Compound  Space group  Method  Result
SrCu(CO3)2  P-1  r2SCAN+U  mean Bader basin volume (Sr) 16.9 Å³; mean Bader basin volume (Cu) 9.8 Å³; mean Bader basin volume (C) 3.2 Å³; mean Bader basin volume (O) 14.1 Å³
Na2CeCl6  #148  r2SCAN+rVV10  mean Bader basin volume (Na) 9.2 Å³; mean Bader basin volume (Ce) 17.6 Å³; mean Bader basin volume (Cl) 34.4 Å³
SrNi2AsP  I4mm  r2SCAN meta-GGA  mean Bader basin volume (Sr) 18.2 Å³; mean Bader basin volume (Ni) 12.8 Å³; mean Bader basin volume (As) 23.0 Å³; mean Bader basin volume (P) 20.8 Å³
CsScGeS3  #11  r2SCAN+rVV10  mean Bader basin volume (Cs) 35.7 Å³; mean Bader basin volume (Sc) 10.1 Å³; mean Bader basin volume (Ge) 17.4 Å³; mean Bader basin volume (S) 30.8 Å³
Y2V3Ge4  P21/c  r2SCAN meta-GGA  mean Bader basin volume (Y) 15.0 Å³; mean Bader basin volume (V) 12.6 Å³; mean Bader basin volume (Ge) 22.9 Å³
FeSn2  Fddd  r2SCAN meta-GGA  mean Bader basin volume (Fe) 13.9 Å³; mean Bader basin volume (Sn) 22.6 Å³
Ag3Ga2Al4  P-1  r2SCAN meta-GGA  mean Bader basin volume (Ag) 19.7 Å³; mean Bader basin volume (Ga) 18.0 Å³; mean Bader basin volume (Al) 13.6 Å³
Sc2GeTe  R3m  r2SCAN meta-GGA  mean Bader basin volume (Sc) 12.2 Å³; mean Bader basin volume (Ge) 32.2 Å³; mean Bader basin volume (Te) 37.9 Å³
SnAs2O7  #14  r2SCAN meta-GGA  mean Bader basin volume (Sn) 9.6 Å³; mean Bader basin volume (As) 7.7 Å³; mean Bader basin volume (O) 16.1 Å³
La2Ir4AuGe3  #115  r2SCAN meta-GGA  mean Bader basin volume (La) 20.2 Å³; mean Bader basin volume (Ir) 21.8 Å³; mean Bader basin volume (Au) 19.7 Å³; mean Bader basin volume (Ge) 14.8 Å³
Li2ScNpTe4  P2/m  r2SCAN+rVV10  mean Bader basin volume (Li) 4.2 Å³; mean Bader basin volume (Sc) 12.2 Å³; mean Bader basin volume (Np) 23.0 Å³; mean Bader basin volume (Te) 44.8 Å³
K2NpHfO6  Fm-3m  r2SCAN+U  mean Bader basin volume (K) 17.0 Å³; mean Bader basin volume (Np) 13.8 Å³; mean Bader basin volume (Hf) 10.0 Å³; mean Bader basin volume (O) 14.3 Å³
Mg3NiPd2  #164  r2SCAN meta-GGA  mean Bader basin volume (Mg) 5.5 Å³; mean Bader basin volume (Ni) 21.2 Å³; mean Bader basin volume (Pd) 26.4 Å³
Sc2Pt2Si3  #63  r2SCAN meta-GGA  mean Bader basin volume (Sc) 11.1 Å³; mean Bader basin volume (Pt) 21.8 Å³; mean Bader basin volume (Si) 16.4 Å³
InSb3F18  #165  r2SCAN+rVV10  mean Bader basin volume (In) 11.1 Å³; mean Bader basin volume (Sb) 8.4 Å³; mean Bader basin volume (F) 14.3 Å³
ZrV2  #194  r2SCAN meta-GGA  mean Bader basin volume (Zr) 16.6 Å³; mean Bader basin volume (V) 17.2 Å³
Sr6Au3N  P21/c  r2SCAN meta-GGA  mean Bader basin volume (Sr) 23.2 Å³; mean Bader basin volume (Au) 50.5 Å³; mean Bader basin volume (N) 23.1 Å³
CsLiTcBr6  #149  r2SCAN+rVV10  mean Bader basin volume (Cs) 39.3 Å³; mean Bader basin volume (Li) 3.7 Å³; mean Bader basin volume (Tc) 13.8 Å³; mean Bader basin volume (Br) 37.4 Å³
strontium zinc tantalate  #164  r2SCAN meta-GGA  mean Bader basin volume (Sr) 16.4 Å³; mean Bader basin volume (Zn) 8.1 Å³; mean Bader basin volume (Ta) 8.7 Å³; mean Bader basin volume (O) 13.3 Å³
Hf2ZrIrAg2Al3  #38  r2SCAN meta-GGA  mean Bader basin volume (Hf) 15.2 Å³; mean Bader basin volume (Zr) 15.1 Å³; mean Bader basin volume (Ir) 34.2 Å³; mean Bader basin volume (Ag) 27.4 Å³; mean Bader basin volume (Al) 9.2 Å³
Ca2AgSi2  #12  r2SCAN meta-GGA  mean Bader basin volume (Ca) 14.4 Å³; mean Bader basin volume (Ag) 24.3 Å³; mean Bader basin volume (Si) 28.5 Å³
SrCuAgSn2  I-4m2  r2SCAN meta-GGA  mean Bader basin volume (Sr) 20.5 Å³; mean Bader basin volume (Cu) 18.9 Å³; mean Bader basin volume (Ag) 23.4 Å³; mean Bader basin volume (Sn) 29.0 Å³
TlTaBr6  #15  r2SCAN+rVV10  mean Bader basin volume (Tl) 28.8 Å³; mean Bader basin volume (Ta) 12.1 Å³; mean Bader basin volume (Br) 36.1 Å³
Au2AgGa  #123  r2SCAN meta-GGA  mean Bader basin volume (Au) 19.9 Å³; mean Bader basin volume (Ag) 16.4 Å³; mean Bader basin volume (Ga) 12.2 Å³
NbCoB  #189  r2SCAN meta-GGA  mean Bader basin volume (Nb) 11.9 Å³; mean Bader basin volume (Co) 10.9 Å³; mean Bader basin volume (B) 10.1 Å³
Mg2Cu4Zn3  #12  r2SCAN meta-GGA  mean Bader basin volume (Mg) 5.6 Å³; mean Bader basin volume (Cu) 16.2 Å³; mean Bader basin volume (Zn) 16.0 Å³
Na6WN4  P63mc  r2SCAN meta-GGA  mean Bader basin volume (Na) 9.4 Å³; mean Bader basin volume (W) 12.2 Å³; mean Bader basin volume (N) 23.2 Å³
Sr5Ca3Mn5Ti3O24  P1  r2SCAN+U  mean Bader basin volume (Sr) 14.7 Å³; mean Bader basin volume (Ca) 11.5 Å³; mean Bader basin volume (Mn) 6.6 Å³; mean Bader basin volume (Ti) 6.6 Å³; mean Bader basin volume (O) 11.8 Å³
Sc8AgTe3  Pm  r2SCAN meta-GGA  mean Bader basin volume (Sc) 17.0 Å³; mean Bader basin volume (Ag) 36.5 Å³; mean Bader basin volume (Te) 37.0 Å³
Ti5WGa4  #123  r2SCAN meta-GGA  mean Bader basin volume (Ti) 11.4 Å³; mean Bader basin volume (W) 22.7 Å³; mean Bader basin volume (Ga) 19.4 Å³
C15H15N3S  #2  r2SCAN+rVV10  mean Bader basin volume (C) 10.6 Å³; mean Bader basin volume (H) 5.9 Å³; mean Bader basin volume (N) 12.7 Å³; mean Bader basin volume (S) 30.0 Å³
Cu2AuZn  #25  r2SCAN meta-GGA  mean Bader basin volume (Cu) 11.9 Å³; mean Bader basin volume (Au) 18.8 Å³; mean Bader basin volume (Zn) 11.6 Å³